First-principles data

trigonal Ca1 Ir1 O6 Te1 in P-31c, #163 / r2SCAN / in-plane (ab) electron effective mass: 7.1 m₀
Ba2CeNiO5 in Cmc21 / r2SCAN+U / conduction-band effective mass along a: 15 m₀ / electron m* (∥ c): 42 m₀
orthorhombic Na2(H2SeO3)(SeO4)·H2O in Cmc21, #36 / r2SCAN / electron m* (∥ c): 1.4 m₀ / effective electron mass in the b direction: 2.9 m₀ / conduction-band effective mass along a: 4.5 m₀
trigonal RbMgAlCl6 (rubidium magnesium aluminum chloride) in P-31c, #163 / r2SCAN+rVV10 / in-plane (ab) electron effective mass: 0.54 m₀ / electron m* (∥ c): 0.49 m₀
orthorhombic B1 O6 Sc3 in Cmc21, #36 / r2SCAN / conduction-band effective mass along a: 1.5 m₀ / electron m* (∥ c): 4.1 m₀ / effective electron mass in the b direction: 5.3 m₀
triclinic Ag1 Br1 Cl3 Fe1 in P1, #1 / r2SCAN+U+rVV10 / m_e* at 16° from [011]: 5.7 m₀ / m_e* at 6° from [01−1]: 9.0 m₀
orthorhombic disodium pentasulfide (Na2S5) in Pba2, #32 / r2SCAN / effective electron mass in the b direction: 0.45 m₀ / conduction-band effective mass along a: 0.86 m₀ / electron m* (∥ c): 3.2 m₀
Rb2KAg3P2 in R-3m / r2SCAN+rVV10 / in-plane (ab) electron effective mass: 0.27 m₀ / electron m* (∥ c): 1.9 m₀
Cu2ZnF8 in P21/c / r2SCAN / m_e* at 27° from [101]: 0.96 m₀ / m_e* at 12° from [10−1]: 1.7 m₀ / effective electron mass in the b direction: 15 m₀
monoclinic Na2BaCeSe4 (sodium barium cerium selenide) in P2/m, #10 / r2SCAN+rVV10 / effective electron mass in the b direction: 6.2 m₀
Y3(SeO3)4F in P63 / r2SCAN / in-plane (ab) electron effective mass: 10 m₀ / electron m* (∥ c): 8.0 m₀
tetragonal iron(III) oxyfluoride (FeOF) in P42/m, #84 / r2SCAN+U / in-plane (ab) electron effective mass: 28 m₀ / electron m* (∥ c): 13 m₀
BaZrN2 in P4/nmm / r2SCAN / in-plane (ab) electron effective mass: 0.23 m₀
rhombohedral Br2 Dy1 H1 in R3m, #160 / r2SCAN+rVV10 / in-plane (ab) electron effective mass: 1.4 m₀ / electron m* (∥ c): 0.77 m₀
monoclinic Cl8 H2 Pb1 Sn1 in C2/m, #12 / r2SCAN+rVV10 / effective electron mass in the b direction: 1.7 m₀ / effective electron mass at 18° to the c direction: 8.4 m₀ / electron effective mass at 18° from the normal to the bc plane: 31 m₀
triclinic C10H8Cl2Cu2N2 in P-1, #2 / r2SCAN+rVV10 / electron effective mass along a direction 17° from [100]: 6.8 m₀ / effective mass of electrons at an angle of 12° to the crystallographic b axis: 8.8 m₀ / m_e* (⊥ ab): 24 m₀